r2SCAN+SOC predicts that Tl2Rb3Br9 (space group P-3m1) has a SOC-induced valence-band spin splitting of 0.00 meV, a spin-splitting coefficient α_VB of 0.00 eV Å, a spin-orbit-induced spin splitting in the conduction band of 0.00 meV and a SOC-induced spin-splitting parameter α (conduction band) of 0.00 eV Å.
r2SCAN+SOC predicts that Pb2Mg2Rb3Cs (space group Pm) has a SOC-induced valence-band spin splitting of 28 meV, a spin-orbit-induced spin splitting in the conduction band of 14 meV and a SOC-induced spin-splitting parameter α (conduction band) of 0.76 eV Å.
r2SCAN+SOC predicts that AlAsO3 (space group R-3) has a SOC-induced valence-band spin splitting of 0.00 meV, a spin-splitting coefficient α_VB of 0.00 eV Å, a spin-orbit-induced spin splitting in the conduction band of 0.00 meV and a SOC-induced spin-splitting parameter α (conduction band) of 0.00 eV Å.
r2SCAN+SOC gives C10H20CaN2O8S2 (space group P-1) a SOC-induced valence-band spin splitting of 0.00 meV, a spin-splitting coefficient α_VB of 0.00 eV Å, a spin-orbit-induced spin splitting in the conduction band of 0.00 meV and a SOC-induced spin-splitting parameter α (conduction band) of 0.00 eV Å.
r2SCAN+SOC gives CaH2Br2 (space group P-1) a SOC-induced valence-band spin splitting of 0.00 meV, a spin-splitting coefficient α_VB of 0.00 eV Å, a spin-orbit-induced spin splitting in the conduction band of 0.00 meV and a SOC-induced spin-splitting parameter α (conduction band) of 0.00 eV Å.
r2SCAN+SOC predicts that Ba3As2S8 (space group P-3m1) has a SOC-induced valence-band spin splitting of 0.00 meV, a spin-splitting coefficient α_VB of 0.00 eV Å, a spin-orbit-induced spin splitting in the conduction band of 0.00 meV and a SOC-induced spin-splitting parameter α (conduction band) of 0.00 eV Å.
r2SCAN+SOC predicts that Ba5SrO6 (space group C2/m) has a SOC-induced valence-band spin splitting of 0.00 meV, a spin-splitting coefficient α_VB of 0.00 eV Å, a spin-orbit-induced spin splitting in the conduction band of 0.00 meV and a SOC-induced spin-splitting parameter α (conduction band) of 0.00 eV Å.
r2SCAN+SOC predicts that TiAu2Cs2Te4 (space group C222) has a SOC-induced valence-band spin splitting of 21 meV, a spin-splitting coefficient α_VB of 0.12 eV Å, a spin-orbit-induced spin splitting in the conduction band of 13 meV and a SOC-induced spin-splitting parameter α (conduction band) of 0.32 eV Å.
r2SCAN+SOC gives Cs2Mo3O12Te (space group P6_3) a SOC-induced valence-band spin splitting of 0.00 meV, a spin-orbit-induced spin splitting in the conduction band of 11 meV and a SOC-induced spin-splitting parameter α (conduction band) of 0.06 eV Å.
r2SCAN+SOC predicts that ZnNaKTe2 (space group C2/c) has a SOC-induced valence-band spin splitting of 0.00 meV, a spin-splitting coefficient α_VB of 0.00 eV Å, a spin-orbit-induced spin splitting in the conduction band of 0.00 meV and a SOC-induced spin-splitting parameter α (conduction band) of 0.00 eV Å.
r2SCAN+SOC predicts that InNaK2Sb2 (space group Cmce) has a SOC-induced valence-band spin splitting of 0.00 meV, a spin-splitting coefficient α_VB of 0.00 eV Å, a spin-orbit-induced spin splitting in the conduction band of 0.00 meV and a SOC-induced spin-splitting parameter α (conduction band) of 0.00 eV Å.
r2SCAN+SOC predicts that C13H15NO5S (space group P-1) has a SOC-induced valence-band spin splitting of 0.00 meV, a spin-splitting coefficient α_VB of 0.00 eV Å, a spin-orbit-induced spin splitting in the conduction band of 0.00 meV and a SOC-induced spin-splitting parameter α (conduction band) of 0.00 eV Å.
r2SCAN+SOC predicts that ordered CsI0.75Br0.25 (space group Cmmm) has a SOC-induced valence-band spin splitting of 0.00 meV, a spin-splitting coefficient α_VB of 0.00 eV Å, a spin-orbit-induced spin splitting in the conduction band of 0.00 meV and a SOC-induced spin-splitting parameter α (conduction band) of 0.00 eV Å.
r2SCAN+SOC predicts that ZrBaBr6 (space group C2/m) has a SOC-induced valence-band spin splitting of 0.00 meV, a spin-splitting coefficient α_VB of 0.00 eV Å, a spin-orbit-induced spin splitting in the conduction band of 0.00 meV and a SOC-induced spin-splitting parameter α (conduction band) of 0.00 eV Å.
r2SCAN+SOC gives SnAg2SrSe2S2 (space group C2) a SOC-induced valence-band spin splitting of 0.00 meV, a spin-orbit-induced spin splitting in the conduction band of 0.00 meV and a SOC-induced spin-splitting parameter α (conduction band) of 0.18 eV Å.
r2SCAN+SOC gives YSiTe3 (space group P-31m) a SOC-induced valence-band spin splitting of 0.00 meV, a spin-splitting coefficient α_VB of 0.00 eV Å, a spin-orbit-induced spin splitting in the conduction band of 0.00 meV and a SOC-induced spin-splitting parameter α (conduction band) of 0.00 eV Å.